Calculated properties

1. ScCo₂Sr₂N₃ (space group Cmc2₁): PET-OMat, harmonic, at constant volume, on a structure that the potential relaxed and DFT didn't harmonic heat capacity at 298 K by a learned potential 162.4 J/(mol K)
2. Na5C8S2 (space group Imm2): a learned potential, harmonic, at constant volume, on a structure that the potential relaxed and DFT didn't harmonic heat capacity at 298 K by a learned potential 237 J/(mol K)
3. Co₉Ta₂Ti (space group P-3m1): a learned potential, harmonic, at constant volume, without any electrons' part, on a structure that the potential relaxed and DFT didn't harmonic heat capacity at 298 K by a learned potential 275 J/(mol K)
4. HfAg₂O₃ (space group P6₃): PET-MAD, harmonic, at constant volume, on a structure that the potential relaxed and DFT didn't harmonic heat capacity at 298 K by a learned potential 123.6 J/(mol K)